{"formula": "δ-SrSiO3", "case": "absolute temperature 300 K", "xc": "r²SCAN", "lattice thermal conductivity along the a axis within a single 100 nm grain [W/mK]": 1.7, "b-axis lattice thermal conductivity of a single 100 nm grain [W/mK]": 1.8, "lattice contribution to the thermal conductivity along c within one grain of size 100 nm [W/mK]": 1.7}
{"formula": "CaSr4S5", "sg": "I4/mmm", "case": "absolute temperature 300 K", "xc": "r2SCAN+rVV10", "lattice thermal conductivity along the a axis within a single 100 nm grain [W/mK]": 5.9, "b-axis lattice thermal conductivity of a single 100 nm grain [W/mK]": 5.9, "lattice contribution to the thermal conductivity along c within one grain of size 100 nm [W/mK]": 3.2}
{"formula": "Zn2BaAs2", "sg": "Fddd", "case": "absolute temperature 300 K", "xc": "r2SCAN+rVV10", "lattice thermal conductivity along the a axis within a single 100 nm grain [W/mK]": 1.5, "b-axis lattice thermal conductivity of a single 100 nm grain [W/mK]": 1.5, "lattice contribution to the thermal conductivity along c within one grain of size 100 nm [W/mK]": 1.4}
{"formula": "orthorhombic Ca2Ge", "case": "absolute temperature 300 K", "xc": "r²SCAN", "lattice thermal conductivity along the a axis within a single 100 nm grain [W/mK]": 1.5, "b-axis lattice thermal conductivity of a single 100 nm grain [W/mK]": 1.6, "lattice contribution to the thermal conductivity along c within one grain of size 100 nm [W/mK]": 1.4}
{"formula": "MnKSb", "sg": "P4/nmm", "case": "absolute temperature 300 K", "xc": "r2SCAN+rVV10", "lattice thermal conductivity along the a axis within a single 100 nm grain [W/mK]": 3.1, "b-axis lattice thermal conductivity of a single 100 nm grain [W/mK]": 3.1, "lattice contribution to the thermal conductivity along c within one grain of size 100 nm [W/mK]": 0.94}
{"formula": "ZrGeTe4", "sg": "Cmc21", "case": "absolute temperature 600 K", "xc": "r2SCAN+rVV10", "lattice thermal conductivity along the a axis within a single 100 nm grain [W/mK]": 2.8, "b-axis lattice thermal conductivity of a single 100 nm grain [W/mK]": 0.32, "lattice contribution to the thermal conductivity along c within one grain of size 100 nm [W/mK]": 0.95}
{"formula": "PtNa2TeO6", "sg": "P-31c", "case": "absolute temperature 600 K", "xc": "r²SCAN", "lattice thermal conductivity along the a axis within a single 100 nm grain [W/mK]": 4.6, "b-axis lattice thermal conductivity of a single 100 nm grain [W/mK]": 4.6, "lattice contribution to the thermal conductivity along c within one grain of size 100 nm [W/mK]": 1.1}
{"formula": "Ga2Cs4Se5", "sg": "P-1", "case": "absolute temperature 300 K", "xc": "r2SCAN+rVV10", "lattice thermal conductivity along the a axis within a single 100 nm grain [W/mK]": 0.25, "b-axis lattice thermal conductivity of a single 100 nm grain [W/mK]": 0.40, "lattice contribution to the thermal conductivity along c within one grain of size 100 nm [W/mK]": 0.35}